| crystal | space group | system | method | remark | result | experiment |
|---|---|---|---|---|---|---|
| PdAs2O6 (palladium metaarsenate) | P-31m | - | PBEsol+U | - | static permittivity 11.6 | - |
| WC-type zirconium monotelluride | - | at 600 K | r2SCAN | - | cubic forces at classical thermal displacements percent of harmonic 20; four phonon percent of heat carrying phonons scattering 10; tunnelling percent of conductivity 0.00 | - |
| Cs2KInF4 | Cm | - | SevenNet-0 (machine-learned potential) | - | energy of formation -2.42 eV/atom | - |
| Ba3SrTi4O12 | I4mm | - | r²SCAN+rVV10 | - | energy of formation -3.49 eV/atom | - |
| baddeleyite-type hafnium oxide | - | vacancy-Ti pair (V_Hf–Ti_Hf) | HSE06 | the host may rearrange around Ti_Hf–v_Hf(-2); Ti_Hf–v_Hf(-4) may not be converged; Ti_Hf–v_Hf can rearrange into a lower defect | transition level above valence band (-2/-4) 2.05 eV; transition level below conduction band (-2/-4) 3.64 eV | - |
| Cs2RbCrH6 | Fm-3m | - | HSE06 | - | calculated least direct gap 4.77 eV | - |
| RbZr2(PO4)3 | R-3c | - | r2SCAN | - | energy above hull 0.0 meV/atom; cohesive energy 6.10 eV/atom; density 3.42 g/cm³ | density 3.51 g/cm³ (single crystal, directly measured density) |
| Ba2La3Si7 | P-62m | - | r2SCAN | - | mean Bader basin volume (Ba) 28.4 Å³; mean Bader basin volume (La) 24.9 Å³; mean Bader basin volume (Si) 25.8 Å³ | - |